Calculated properties

- Fe(110) coating on La-terminated X1 oxyorthosilicate-structured La2SiO5(010): r2SCAN+rVV10 (remark: this method failed a lab check: a work of adhesion's change between two substrates) work of separation 1.28 J/m², work of adhesion (at most twice the metal's surface energy) 1.28 J/m², contact angle 123 degrees